Hf₃TiVN₅ in R3m, neutral vanadium monovacancy, 40-atom supercell, elemental reference states
functional: SG4
remark: doubtful: it includes the strain energy of another functional's geometry
ΔE_f: 1.86 eV

La2Au7Al3 in P2/m, neutral B interstitial, 24-atom cell, from the pure elements
functional: DFT-PBEsol
ΔE_f: 1.64 eV